Computed values

[r2SCAN meta-GGA] SrY5P2S4 [P-3m1]: unit-cell volume (Z = 1) = 271.6 Å³, volume per atom = 22.63 Å³
[DFT (PBE)] α-Na₂B₄O₇: unit cell volume = 616.7 Å³, number of atoms in the cell = 52, volume per atom = 11.86 Å³
[MACE-MPA-0 (machine-learned potential)] tetragonal GeSc₂S₄ [I4̄m2, tetragonal]: unit cell volume (14 atoms) = 292.5 Å³
[DFT (PBE)] cubic Fe₂Sn [Fd3̄m, cubic]: unit cell volume (24 atoms) = 356.2 Å³
[r2SCAN meta-GGA] Nb4AlC3 [P63/mmc]: unit cell volume (16 atoms) = 207.5 Å³
[r2SCAN meta-GGA] orthorhombic MgPt₂ [Pnma, orthorhombic]: volume of the conventional unit cell (12 atoms) = 184.3 Å³
[r2SCAN meta-GGA] rhombohedral HgCd₄SeTe₄ [R3m, rhombohedral]: cell volume V (hexagonal axes) = 1019 Å³, number of formula units Z = 3, volume per atom = 33.97 Å³
[MACE-MPA-0 (machine-learned potential)] monoclinic GdBiSO₂ [Cm, monoclinic]: unit cell volume (20 atoms) = 417.6 Å³, volume per atom = 20.88 Å³
[rigid-ion Morse (force field)] CoTiO3 [R-3]: volume of the conventional unit cell (hexagonal axes) = 318.0 Å³, number of formula units Z = 6
[HSE12] tetragonal CuTa₂Sb₃ [P4̄m2, tetragonal]: cell volume V (Z = 1) = 116.7 Å³
[r2SCAN meta-GGA] ferroelectric LiTaO3 [R3c]: unit cell volume (hexagonal axes, 30 atoms) = 315.3 Å³, volume per atom = 10.51 Å³
[PET-MAD-S 1.6 (machine-learned potential)] tetragonal CuAg₂Sn [I4/mmm, tetragonal]: volume of the conventional unit cell (8 atoms) = 138.8 Å³, volume per atom = 17.34 Å³